Computed values

According to a thermal average over PBEsol's bands (fitted to HSE06's, with spin-orbit coupling), osarsite (OsAsS) in P2$_{1}$/c has a hole conductivity effective mass (HSE06 bands) of 1.258 m₀.